Li3LaBi2 in P-3m1 | r2SCAN+D3(BJ)-ATM | volume of the conventional unit cell: 144.5 Å³ | number of atoms in the cell: 6
TiNbI8 in C2 | MACE-MPA-0+D3(BJ) (machine-learned potential) | volume of the conventional unit cell (Z = 2): 732.8 Å³ | volume per atom: 36.64 Å³
Sc2NiSn2 in C2/m | DFT-r2SCAN | volume of the conventional unit cell: 408.2 Å³ | number of formula units Z: 4
NbFe2Ni8 in C2/m | DFT-PBEsol | volume of the conventional unit cell (22 atoms): 244.1 Å³
Sr6N2BiAs in Fm-3m | PET-OMAD-S (machine-learned potential) | volume of the conventional unit cell (Z = 4): 1066 Å³
SrZn2Ge2 in I4/mmm | MACE-MPA-0 (machine-learned potential) | volume of the conventional unit cell: 208.5 Å³ | number of atoms in the cell: 10
NaCuC2 in P4/mmm | LDA+SOC | volume of the conventional unit cell: 63.68 Å³ | number of formula units Z: 1
Y2Ni2Al in Immm | DFT-r2SCAN | volume of the conventional unit cell (10 atoms): 186.9 Å³ | volume per atom: 18.69 Å³
WMoN2 in P-6m2 | DFT-PBEsol | volume of the conventional unit cell: 79.12 Å³ | number of formula units Z: 2
Ta2Al in I4/mcm | r2SCAN+SOC | volume of the conventional unit cell (Z = 4): 204.8 Å³ | volume per atom: 17.07 Å³
Y8ZnHf7N16 in R-3m | DFT-r2SCAN | volume of the conventional unit cell (hexagonal axes, Z = 3): 1235 Å³
Sc2MgAg3 in P4/mmm | DFT-r2SCAN | volume of the conventional unit cell (Z = 1): 116.1 Å³
SnS2 in P42/nmc | MACE-MPA-0+D3(BJ) (machine-learned potential) | volume of the conventional unit cell (6 atoms): 150.8 Å³ | volume per atom: 25.14 Å³
NbPd4Au in C2/m | DFT-r2SCAN | volume of the conventional unit cell (Z = 2): 187.2 Å³
TiFeSb in F-43m | DFT-PBE | volume of the conventional unit cell: 212.0 Å³ | number of atoms in the cell: 12
VPt3Zn2 in P4/mmm | DFT-PBEsol | volume of the conventional unit cell: 83.68 Å³ | number of formula units Z: 1 | volume per atom: 13.95 Å³